First-principles data

Compound, Theory, Average QTAIM charge of Er [e], Average QTAIM charge of Bi [e], Average QTAIM charge of O [e]
anti-ThCr2Si2-type Er2BiO2, r²SCAN, 2.03, -1.23, -1.41